DFT results

r2SCAN gives Pt$_3$In in I4/mmm, No. 139 a phonon-limited electrical resistivity at 300 K in the lowest-resistivity direction of 13.05 micro-ohm cm, a ratio of the resistivity along the least conductive direction to that along the most conductive of 1.72, a r2SCAN electron-phonon resistivity at 77 K in the Ziman approximation of 3.83 micro-ohm cm, a temperature coefficient of resistivity (TCR) due to electron-phonon scattering at 300 K, calculated with r2SCAN of 0.343 % per K, a τ$_{Drude}$ (300 K, r2SCAN) of 9.5 fs and a r2SCAN plasma frequency of 5.32 eV. PBEsol predicts that GeP$_3$ in R$\bar{3}$m, No. 166 has a phonon-limited electrical resistivity at 300 K in the lowest-resistivity direction of 15.20 micro-ohm cm, a ratio of the resistivity along the least conductive direction to that along the most conductive of 2.20, a phonon-limited electrical resistivity at 77 K from the Ziman formula of 2.95 micro-ohm cm, a phonon-limited (1/ρ)(dρ/dT) at T = 300 K of 0.39 % per K, a Drude relaxation time at 300 K of 12.0 fs and a ħω_p (PBEsol) of 4.14 eV. PBEsol gives CsSrAuHg3 in P3m1 a phonon-limited electrical resistivity at 300 K in the lowest-resistivity direction of 43.28 micro-ohm cm, a ratio of the resistivity along the least conductive direction to that along the most conductive of 4.81, a phonon-limited electrical resistivity at 77 K from the Ziman formula of 14.13 micro-ohm cm, a phonon-limited (1/ρ)(dρ/dT) at T = 300 K of 0.34 % per K, a Drude relaxation time at 300 K of 6.0 fs and a ħω_p (PBEsol) of 3.73 eV. PBEsol gives CaNi$_2$Zn$_3$ in P6/mmm, No. 191 a phonon-limited electrical resistivity at 300 K in the lowest-resistivity direction of 6.57 micro-ohm cm, a ratio of the resistivity along the least conductive direction to that along the most conductive of 2.42 and an electrical resistivity of a square nanowire 8 nm wide at 300 K of 12.9 micro-ohm cm. PBEsol gives NaMgPt$_2$ in P4/mmm, No. 123 a phonon-limited electrical resistivity at 300 K in the lowest-resistivity direction of 3.19 micro-ohm cm, a ratio of the resistivity along the least conductive direction to that along the most conductive of 2.07, a phonon-limited electrical resistivity at 77 K from the Ziman formula of 0.80 micro-ohm cm, a phonon-limited (1/ρ)(dρ/dT) at T = 300 K of 0.35 % per K, a Drude relaxation time at 300 K of 24.8 fs and a ħω_p (PBEsol) of 7.15 eV. r2SCAN predicts that CsPd$_5$TlTe$_2$ in P4/mmm, No. 123 has a phonon-limited electrical resistivity at 300 K in the lowest-resistivity direction of 26.07 micro-ohm cm, a ratio of the resistivity along the least conductive direction to that along the most conductive of 152.08, a r2SCAN electron-phonon resistivity at 77 K in the Ziman approximation of 7.88 micro-ohm cm, a temperature coefficient of resistivity (TCR) due to electron-phonon scattering at 300 K, calculated with r2SCAN of 0.346 % per K, a τ$_{Drude}$ (300 K, r2SCAN) of 12.9 fs and a r2SCAN plasma frequency of 3.12 eV. PBEsol gives Pt2CuAg in P-3m1 a phonon-limited electrical resistivity at 300 K in the lowest-resistivity direction of 3.80 micro-ohm cm, a ratio of the resistivity along the least conductive direction to that along the most conductive of 1.65, a phonon-limited electrical resistivity at 77 K from the Ziman formula of 0.76 micro-ohm cm, a phonon-limited (1/ρ)(dρ/dT) at T = 300 K of 0.35 % per K, a Drude relaxation time at 300 K of 24.6 fs and a ħω_p (PBEsol) of 6.74 eV. PBEsol gives MoAl$_5$ in R32, No. 155 a phonon-limited electrical resistivity at 300 K in the lowest-resistivity direction of 18.21 micro-ohm cm, a ratio of the resistivity along the least conductive direction to that along the most conductive of 1.12, an electrical resistivity of a square nanowire 8 nm wide at 300 K of 39.0 micro-ohm cm and a phonon-limited mass resistivity at 300 K of 82.6 μΩ cm g/cm³. PBEsol gives C15 YFe$_2$ in Fd$\bar{3}$m, No. 227 a phonon-limited electrical resistivity at 300 K in the lowest-resistivity direction of 26.31 micro-ohm cm, a mean current spin polarization ⟨P⟩ (e-ph scattering only) of 0.0 %, a magnitude of the average transport spin polarization (electron–phonon scattering only) of 0.0 % and a max. current spin polarization P$_{max}$ over all directions (e–ph scattering only) of 0.0 %. PBEsol gives CaRh$_2$ in Fd$\bar{3}$m, No. 227 a phonon-limited electrical resistivity at 300 K in the lowest-resistivity direction of 79.23 micro-ohm cm, a ratio of the resistivity along the least conductive direction to that along the most conductive of 1.00, a phonon-limited electrical resistivity at 77 K from the Ziman formula of 15.51 micro-ohm cm, a phonon-limited (1/ρ)(dρ/dT) at T = 300 K of 0.348 % per K, a Drude relaxation time at 300 K of 3.0 fs and a ħω_p (PBEsol) of 4.53 eV. PBEsol predicts that Ba$_3$Rh$_4$Ge$_4$ in I$\bar{4}$3m, No. 217 has a phonon-limited electrical resistivity at 300 K in the lowest-resistivity direction of 78.80 micro-ohm cm, a ratio of the resistivity along the least conductive direction to that along the most conductive of 1.00, a phonon-limited electrical resistivity at 77 K from the Ziman formula of 14.47 micro-ohm cm, a phonon-limited (1/ρ)(dρ/dT) at T = 300 K of 0.35 % per K, a Drude relaxation time at 300 K of 10.2 fs and a ħω_p (PBEsol) of 2.47 eV. PBEsol predicts that LuScAs$_2$ in R$\bar{3}$m, No. 166 has a phonon-limited electrical resistivity at 300 K in the lowest-resistivity direction of 15.05 micro-ohm cm, a ratio of the resistivity along the least conductive direction to that along the most conductive of 1.02, a phonon-limited electrical resistivity at 77 K from the Ziman formula of 1.80 micro-ohm cm, a phonon-limited (1/ρ)(dρ/dT) at T = 300 K of 0.38 % per K, a Drude relaxation time at 300 K of 34.6 fs and a ħω_p (PBEsol) of 3.05 eV.